TiRh (No. 123)
functional: RPBE
total magnetic moment: 0.00 μB/formula unit

CrS (chromium monosulfide) (No. 194)
functional: HSE06
remark: not the ground state
total magnetic moment: 3.31 μB/formula unit

AgInS2 (AIS) (No. 155)
functional: PBE
total magnetic moment: 0.00 μB/formula unit

rocksalt erbium phosphide
functional: r2SCAN
remark: 4f moments left out
total magnetic moment: 0.00 μB/formula unit

Cs2KMoBr3Cl3 (No. 42)
functional: revTPSS
remark: another spin order may be lower
total magnetic moment: 1.52 μB/formula unit

NiMn(AsO4)F (C2/c)
functional: r²SCAN+U
total magnetic moment: 0.00 μB/formula unit

LaB2C2 (No. 127)
functional: r²SCAN+rVV10
total magnetic moment: 0.00 μB/formula unit

PbMnCdF6 (No. 149)
functional: PBEsol
remark: another spin order may be lower
total magnetic moment: 5.00 μB/formula unit

Bi(IO3)(SO4) (bismuth iodate sulfate) (No. 14)
functional: r2SCAN
total magnetic moment: 0.00 μB/formula unit

CaZn (No. 221)
functional: PBEsol
total magnetic moment: 0.00 μB/formula unit

TiMnGa2 (P4/mmm)
functional: LDA
total magnetic moment: 2.59 μB/formula unit

BaLaGaO4 (No. 36)
functional: HSE06
total magnetic moment: 0.00 μB/formula unit